Calculated properties

LaPtGe2 in #63
functional: DFT-r2SCAN
unit cell volume (16 atoms): 339.0 Å³

indium arsenate in #63
functional: MACE-MPA-0 (machine-learned potential)
unit cell volume: 334.6 Å³
number of atoms in the cell: 24
volume per atom: 13.94 Å³

NaCoTaO4 in #95
functional: PBE+U
unit cell volume (28 atoms): 348.3 Å³

Pb2ZrSnO6 in P4/mmm
functional: DFT-r2SCAN
unit cell volume: 140.1 Å³
number of formula units Z: 1